Calculated properties

At the PET-OMAD-S (machine-learned potential) level, the neutral Mg vacancy in Mg2RuPt9 in #123 (24-atom simulation cell, with respect to the elemental phases) shows a formation energy of 3.1 eV.

At the HSE06 level, the (110) surface of Tm2MgSe4 in Fd-3m (ending in half a plane of Tm over Se, from the bulk band edges) (remark: 4f levels left out) shows a surface ionisation energy of 6.2 eV.

At the r²SCAN level, YCu3S3 in P-31m shows a F_vib including zero-point energy at 50 K of 32 meV atom⁻¹, a F_vib including zero-point energy at 100 K of 28 meV atom⁻¹, a F_vib including zero-point energy at 200 K of 9 meV atom⁻¹, a F_vib including zero-point energy at 298 K of -21 meV atom⁻¹, a F_vib including zero-point energy at 600 K of -156 meV atom⁻¹ and a F_vib including zero-point energy at 1000 K of -394 meV atom⁻¹.

According to r²SCAN, Cu2BS3 in #9 (temperature: 600 K) (remark: metallic, and in good metals electrons carry most of the heat; the lattice part leaves out scattering by electrons, so may be too high) has a lattice contribution to the thermal conductivity parallel to a of 4.6 W/m-K, a phonon thermal conductivity along b of 4.1 W/m-K and a κ_L along c of 4.5 W/m-K.

According to r2SCAN+U+rVV10, Cs2AgCuBr4Cl2 in #139 has an electric field gradient V_zz at Cs of 0.32 ×10²¹ V/m², an EFG asymmetry (Cs) of 0.00, a Cs NQCC (absolute value) of 0.026 MHz, a highest zero-field quadrupole resonance frequency of the Cs nuclei of 0.006 MHz, an electric field gradient V_zz at Ag of -7.76 ×10²¹ V/m² and an EFG asymmetry (Ag) of 0.00.

At the r²SCAN level, MnNi2Cu in I-4m2 shows a density of states at the Fermi energy of 0.83 per eV per atom.

At the r2SCAN+rVV10 level, Cs2SiTe4 in C2/m shows a conduction-band density-of-states effective mass of 1.0 m_e, an effective DOS N_c (T = 300 K) of 2.5e+19 per cm³, an energy difference between the first and second conduction bands of 0.30 eV, an effective mass (holes) of 0.86 m_e, a hole DOS effective mass of 1.8 m_e and a valence band effective density of states N_v at room temperature of 5.9e+19 per cm³.

At the r²SCAN level, Pd17Se15 in #221 (temperature: 300 K) shows a median mean free path of heat-carrying phonons of 54 nm, a v_median of heat-carrying phonons of 1.9 km s⁻¹ and a τ_median of heat-conducting phonons of 23 ps.